When a (001)-oriented T2-phase Ta<sub>5</sub>GeB<sub>2</sub> surface (terminated by a half-occupied layer of Ge, with 2 Ta beneath) is calculated with DFT (r2SCAN), the surface energy per unit area is 2.7 J m-2.